DFT results

crystal & symmetry & functional & result \\
\hline
GeSbSe & Pnna & r2SCAN+rVV10 & elastic modulus c$_{11}$ 53.8 GPa; elastic modulus c$_{12}$ 33.2 GPa; elastic modulus c$_{13}$ 13.5 GPa; elastic modulus c$_{22}$ 59.4 GPa; elastic modulus c$_{23}$ 14.0 GPa; elastic modulus c$_{33}$ 21.5 GPa \\
NaBaZrF$_7$ & Pnma & r2SCAN meta-GGA & elastic modulus c$_{44}$ 19.6 GPa; elastic modulus c$_{55}$ 27.3 GPa; elastic modulus c$_{66}$ 32.2 GPa \\